DFT results

Calculations on tetragonal Hf4TiN4 in I4/m with r2SCAN yield an average volume per atom of 12 A^3/atom.
With r2SCAN, we obtain for monoclinic MnCr5N3 in Cm (spin-restricted) an average volume per atom of 9 A^3/atom.
Calculations on monoclinic hafnium pyroarsenate in P21/c with r2SCAN yield an average volume per atom of 16 A^3/atom.
Calculations on Cu3AlP2 in I-42d with r2SCAN+rVV10 yield an average volume per atom of 14 A^3/atom.